Simulation summary

When InK2LiP2 (#64) is calculated with r2SCAN meta-GGA, the In quadrupolar coupling magnitude is 22.5 MHz and the highest In NQR frequency is 3.46 MHz.

When Cs2AmBr6 (P-3m1) is calculated with r²SCAN+rVV10, the Br quadrupolar coupling magnitude is 136 MHz and the highest Br NQR frequency is 68.4 MHz.

We ran r2SCAN meta-GGA on Ca3AgGa3Ge2 (P-62m) and found that its Ge quadrupolar coupling magnitude is 71.8 MHz and its highest Ge NQR frequency is 12.0 MHz.

When Ba2Ge2Sr (#127) is calculated with r2SCAN meta-GGA, the Sr quadrupolar coupling magnitude is 58.2 MHz, the highest Sr NQR frequency is 9.70 MHz, the Vzz at the Ge nucleus is 4.10 ×10²¹ V/m², the Ge-site field-gradient asymmetry parameter is 0.83, the Ge quadrupolar coupling magnitude is 19.4 MHz and the highest Ge NQR frequency is 3.05 MHz.

When CoNi2ZnN (P4/mmm) is calculated with r2SCAN meta-GGA, the Ni quadrupolar coupling magnitude is 17.4 MHz, the highest Ni NQR frequency is 9.72 MHz, the Vzz at the Zn nucleus is 0.60 ×10²¹ V/m², the Zn-site field-gradient asymmetry parameter is 0.00, the Zn quadrupolar coupling magnitude is 1.78 MHz and the highest Zn NQR frequency is 0.535 MHz.

We ran r2SCAN meta-GGA on K2MoO8PSm (#73) and found that its Mo quadrupolar coupling magnitude is 1.81 MHz, its highest Mo NQR frequency is 0.509 MHz, its Vzz at the P nucleus is 1.77 ×10²¹ V/m² and its P-site field-gradient asymmetry parameter is 0.12.

We ran r2SCAN meta-GGA on B2NaPt6Sr (#191) and found that its Sr quadrupolar coupling magnitude is 89.2 MHz, its highest Sr NQR frequency is 14.9 MHz and its B-site field-gradient asymmetry parameter is 0.00.

We ran r²SCAN+rVV10 on Cl9Cs5Nb2S4 (#71) and found that its S quadrupolar coupling magnitude is 31.7 MHz and its highest S NQR frequency is 16.0 MHz.

When As2Mg2RhRu (#72) is calculated with r2SCAN meta-GGA, the As quadrupolar coupling magnitude is 91.6 MHz and the highest As NQR frequency is 45.9 MHz.

When Sr2ZrTe4 (Pbam) is calculated with r²SCAN+rVV10, the Zr quadrupolar coupling magnitude is 27.9 MHz and the highest Zr NQR frequency is 8.35 MHz.

When KLaMnTe3 (#63) is calculated with r²SCAN+rVV10, the La quadrupolar coupling magnitude is 27.4 MHz, the highest La NQR frequency is 5.86 MHz, the Vzz at the Mn nucleus is -2.51 ×10²¹ V/m², the Mn-site field-gradient asymmetry parameter is 0.10, the Mn quadrupolar coupling magnitude is 20.1 MHz and the highest Mn NQR frequency is 6.01 MHz.

We ran r2SCAN meta-GGA on AsCaIr (#198) and found that its As quadrupolar coupling magnitude is 54.0 MHz and its highest As NQR frequency is 27.0 MHz.